Computed values

orthorhombic Rh2W in Cmcm
functional: PBEsol+DMFT
electronic heat capacity coefficient γ: 4.575 mJ/(mol K²)

CuPt-ordered GaP0.5As0.5
functional: DFT-r2SCAN
lowest optical phonon at the zone centre (negative if imaginary): 74.37 cm⁻¹
mean linear thermal expansion coefficient at 300 K: 5.988 10⁻⁶/K
thermal expansion coefficient across the c axis at 300 K: 6.008 10⁻⁶/K
thermal expansion coefficient along the c axis at 300 K: 5.949 10⁻⁶/K
mean Grüneisen parameter at 300 K: 0.825
heat capacity at constant pressure at 300 K: 45.18 J/(mol K)
experiment: GaP0.5As0.5 (alloy, F-43m): linear thermal expansion coefficient 5.91 10⁻⁶/K (lattice constant measurements)

rhombohedral ordered Sr0.5Ca0.5Te in R-3m
functional: DFT-r2SCAN
lowest optical phonon at the zone centre (negative if imaginary): 86.42 cm⁻¹
mean linear thermal expansion coefficient at 300 K: 15.07 10⁻⁶/K
thermal expansion coefficient across the c axis at 300 K: 15.29 10⁻⁶/K
thermal expansion coefficient along the c axis at 300 K: 14.62 10⁻⁶/K
mean Grüneisen parameter at 300 K: 1.470
heat capacity at constant pressure at 300 K: 49.60 J/(mol K)

monoclinic Cu2Li2NpTe4 in C2/m
functional: r²SCAN+rVV10
energy above hull: 67 meV/atom
cohesive energy: 3.69 eV/atom
states at Fermi level: 0.30 per eV per atom
unenhanced Sommerfeld coefficient: 6.30 mJ/(mol K²)
density: 6.46 g/cm³
formation energy with spin-orbit coupling: -0.737 eV/atom

Sc6Ir5Sn in Immm
functional: DFT-r2SCAN
energy above hull: 76 meV/atom
cohesive energy: 6.23 eV/atom
states at Fermi level: 0.40 per eV per atom
unenhanced Sommerfeld coefficient: 11.4 mJ/(mol K²)
density: 10.7 g/cm³
formation energy with spin-orbit coupling: -0.958 eV/atom

BiInO2 in R-3m
functional: DFT-r2SCAN
energy above hull: 67 meV/atom
cohesive energy: 3.95 eV/atom
states at Fermi level: 0.13 per eV per atom
unenhanced Sommerfeld coefficient: 1.24 mJ/(mol K²)
density: 8.80 g/cm³
formation energy with spin-orbit coupling: -1.320 eV/atom

Ni2CuTe2S4 in Cm
functional: PBEsol+DMFT
electronic heat capacity coefficient γ: 13.302 mJ/(mol K²)

hexagonal InN2NiTi4 in P-6m2
functional: DFT-r2SCAN
energy above hull: 98 meV/atom
cohesive energy: 5.54 eV/atom
states at Fermi level: 0.62 per eV per atom
unenhanced Sommerfeld coefficient: 11.60 mJ/(mol K²)
density: 6.26 g/cm³

cubic Ag2AlZr in Fm-3m
functional: DFT-r2SCAN
energy above hull: 110 meV/atom
cohesive energy: 3.92 eV/atom
states at Fermi level: 0.33 per eV per atom
unenhanced Sommerfeld coefficient: 3.16 mJ/(mol K²)
density: 7.72 g/cm³

Mn in Im-3m
functional: DFT-r2SCAN
energy above hull: 0.0 meV/atom
cohesive energy: 3.23 eV/atom
states at Fermi level: 0.71 per eV per atom
unenhanced Sommerfeld coefficient: 1.66 mJ/(mol K²)
density: 6.11 g/cm³
experiment: density 6.28 g/cm³ (δ); Mn (I-43m): cohesive energy 281 kJ/mol (atomisation enthalpy), Sommerfeld coefficient 14 mJ/(mol K²) (low-temperature calorimetry)

orthorhombic Ca3Ga6Pt5 in Pmmn
functional: DFT-r2SCAN
energy above hull: 20 meV/atom
cohesive energy: 4.60 eV/atom
states at Fermi level: 0.47 per eV per atom
unenhanced Sommerfeld coefficient: 15.5 mJ/(mol K²)
density: 9.89 g/cm³
formation energy with spin-orbit coupling: -0.890 eV/atom

hexagonal NbSe6Te2W3 in P-6m2
functional: PBEsol+DMFT
electronic heat capacity coefficient γ: 19.81 mJ/(mol K²)

orthorhombic Co4Ir2MoW in Amm2
functional: PBEsol+DMFT
electronic heat capacity coefficient γ: 31.728 mJ/(mol K²)

Ba4Ga5 in P63/mmc
functional: DFT-r2SCAN
energy above hull: 41 meV/atom
cohesive energy: 2.96 eV/atom
states at Fermi level: 0.49 per eV per atom
unenhanced Sommerfeld coefficient: 10.35 mJ/(mol K²)
density: 5.43 g/cm³

hexagonal Hg5NaPd3 in P6/mmm, element: Na
functional: r²SCAN, harmonic, at constant volume
harmonic heat capacity at 298 K by r2SCAN: 220.5 J/(mol K)

monoclinic La4PSbTe2 in P2/m
functional: r²SCAN+rVV10
energy above hull: 22 meV/atom
cohesive energy: 5.33 eV/atom
states at Fermi level: 0.47 per eV per atom
unenhanced Sommerfeld coefficient: 8.80 mJ/(mol K²)
density: 6.16 g/cm³
formation energy with spin-orbit coupling: -1.795 eV/atom

orthorhombic Al2CoY in Cmcm
functional: PBEsol+DMFT
electronic heat capacity coefficient γ: 9.212 mJ/(mol K²)

PaCu2Sn in P63/mmc
functional: DFT-r2SCAN
energy above hull: 0.0 meV/atom
cohesive energy: 4.57 eV/atom
states at Fermi level: 0.44 per eV per atom
unenhanced Sommerfeld coefficient: 4.12 mJ/(mol K²)
density: 10.52 g/cm³
formation energy with spin-orbit coupling: -0.225 eV/atom

orthorhombic BiMg4NSn in Cmcm
functional: DFT-r2SCAN
energy above hull: 131 meV/atom
cohesive energy: 2.83 eV/atom
states at Fermi level: 0.34 per eV per atom
unenhanced Sommerfeld coefficient: 5.60 mJ/(mol K²)
density: 5.21 g/cm³
formation energy with spin-orbit coupling: -0.379 eV/atom

trigonal Co2PtSb6 in P-31m
functional: DFT-r2SCAN
energy above hull: 95 meV/atom
cohesive energy: 3.54 eV/atom
states at Fermi level: 0.48 per eV per atom
unenhanced Sommerfeld coefficient: 10.26 mJ/(mol K²)
density: 8.89 g/cm³
formation energy with spin-orbit coupling: -0.160 eV/atom

τ-AlMn in P4/mmm
functional: DFT-r2SCAN
vibrational entropy (50 K): 1.4 J/(mol K)
vibrational entropy (100 K): 9.8 J/(mol K)
vibrational entropy (200 K): 31.0 J/(mol K)
vibrational entropy (298 K): 47.8 J/(mol K)
vibrational entropy (600 K): 80.6 J/(mol K)
vibrational entropy (1000 K): 105.6 J/(mol K)

tetragonal Al3Co2Ru in P4/mmm
functional: PBEsol+DMFT
electronic heat capacity coefficient γ: 5.994 mJ/(mol K²)

orthorhombic SbTiV in Pnma
functional: PBEsol+DMFT at 600 K with a fixed double counting
magnetic ions' share of the states at the poorer edge of the gap by DMFT, taken as 0 if there is no gap or a wide band sets it: 0.00 %
electronic heat capacity coefficient by DMFT: 6.9 mJ/(mol K²)

Sc3Ni8Rh in R3m
functional: DFT-r2SCAN
energy above hull: 34 meV/atom
cohesive energy: 4.98 eV/atom
states at Fermi level: 0.82 per eV per atom
unenhanced Sommerfeld coefficient: 23.3 mJ/(mol K²)
density: 7.55 g/cm³

hexagonal Ga3MgTi5 in P63/mcm
functional: r²SCAN+DMFT at 600 K with a fixed double counting
magnetic ions' share of the states at the poorer edge of the gap by DMFT, taken as 0 if there is no gap or a wide band sets it: 0.00 %
electronic heat capacity coefficient by DMFT: 22.5 mJ/(mol K²)

monoclinic K2MgTe6U2 in C2/m
functional: r²SCAN+rVV10
energy above hull: 44 meV/atom
cohesive energy: 3.89 eV/atom
states at Fermi level: 0.15 per eV per atom
unenhanced Sommerfeld coefficient: 4.0 mJ/(mol K²)
density: 5.46 g/cm³
formation energy with spin-orbit coupling: -1.098 eV/atom

cubic FeIr7 in Fm-3m, 5 GPa
functional: PBEsol+DMFT
remark: not the ground state
electronic heat capacity coefficient γ: 27.584 mJ/(mol K²)

cubic CuO4Pd2 in Fd-3m
functional: DFT-r2SCAN
energy above hull: 121 meV/atom
cohesive energy: 3.84 eV/atom
states at Fermi level: 0.42 per eV per atom
unenhanced Sommerfeld coefficient: 6.93 mJ/(mol K²)
density: 7.09 g/cm³

scheelite-type KO4Re
functional: DFT-r2SCAN
vibrational entropy (50 K): 24.0 J/(mol K)
vibrational entropy (100 K): 61.2 J/(mol K)
vibrational entropy (200 K): 119.4 J/(mol K)
vibrational entropy (298 K): 161.4 J/(mol K)
vibrational entropy (600 K): 249.0 J/(mol K)
vibrational entropy (1000 K): 321.0 J/(mol K)
experiment: standard entropy 167.82 J/(mol K) (298 K)

amorphous Si56Al24B20 oxynitride with 49% N
functional: r²SCAN+rVV10
remark: a learned potential made the glass
vibrational entropy at 300 K: 1.41 k_B per atom
zero-point energy: 110 meV/atom

CuSn4 in P4/mmm
functional: DFT-r2SCAN
energy above hull: 129 meV/atom
cohesive energy: 3.26 eV/atom
states at Fermi level: 0.48 per eV per atom
unenhanced Sommerfeld coefficient: 5.70 mJ/(mol K²)
density: 7.19 g/cm³
formation energy with spin-orbit coupling: 0.131 eV/atom

cubic Ni4YZr in F-43m
functional: DFT-r2SCAN
energy above hull: 76 meV/atom
cohesive energy: 5.08 eV/atom
states at Fermi level: 0.74 per eV per atom
unenhanced Sommerfeld coefficient: 10.50 mJ/(mol K²)
density: 7.98 g/cm³